Computed values

formula & space group & theory & remark & result \\
\hline
rhombohedral B3P2S & R-3m, #166 & r²SCAN+rVV10 & - & total magnetic moment 0.00 μB per formula unit \\
monoclinic As2BaO11Ta2 & Cm, #8 & DFT-r2SCAN & - & total spin moment per formula unit 0.00 μB \\
triclinic C2FeO6Sr & P-1, #2 & r²SCAN+U & - & total magnetic moment per formula unit 0.00 μB \\
CaMnF6 & R-3 & HISS & - & net moment 3.00 μB per formula unit \\
B2 YRh & Pm-3m & RPBE & - & net magnetic moment per formula unit 0.00 μB \\
monoclinic Bi3MnPRu & Pm, #6 & DFT-PBEsol & not the ground state & total spin moment 2.11 μB/formula unit \\
cubic GdIr2 & Fd-3m, #227 & DFT-r2SCAN & - & total magnetic moment per formula unit 7.1 μB \\
rhombohedral MnN2Sc6Zn & R32, #155 & DFT-PBEsol & another spin order may be lower & net moment per formula unit 3.50 μB \\
cubic CaCoCr4O8 & F-43m, #216 & DFT-r2SCAN & not the ground state & net magnetic moment 15.00 μB per formula unit \\
triclinic MnNi3O6 & P-1, #2 & r²SCANh & - & net moment per formula unit 1.0 μB \\
tetragonal LuNi9Si4 & I4/mcm, #140 & DFT-PBE & - & magnetic moment per formula unit 0.00 μB \\
Pd2Br6Cl & C2/c & r²SCAN+rVV10 & - & magnetic moment 0.00 μB/formula unit \\
tetragonal Ag3La2Lu4Pd2 & I4/mmm, #139 & DFT-r2SCAN & the magnetic order is undecided & net magnetic moment per formula unit 0.00 μB \\
3R beta-indium(III) selenide & - & r²SCAN+rVV10 & - & total spin moment 0.00 μB/formula unit \\
CsSnSb & P3m1 & DFT-r2SCAN & - & net magnetic moment 0.00 μB per formula unit \\
Ag5CuF8 & I-4 & DFT-r2SCAN & - & total magnetic moment 2.00 μB/formula unit \\